Computed values

Formula & Symmetry & Theory & Magnetic moment [μB/atom] & experiment \\
\hline
monoclinic Ba6Si2O & P21/c, #14 & r2SCAN & 0.00 & - \\
tetragonal AlZn2CuS4 & I-42m, #121 & HSE06 & 0.00 & - \\
tetragonal SnCrF4 & I41md, #109 & r2SCAN+U & 0.67 & - \\
triclinic C16H12Br2CuN4 & P-1, #2 & r2SCAN+rVV10 & 0.00 & - \\
ThNp3S4 & Cmmm & r2SCAN & 0.51 & - \\
ε-tetramanganese nitride & - & mBEEF & 2.83 & saturation moment per atom 0.194 μB \\
tetragonal HfGeSe & I4/mmm, #139 & r2SCAN+rVV10 & 0.00 & - \\
monoclinic NiP5O14 & P21/c, #14 & r2SCAN+U & 0.15 & - \\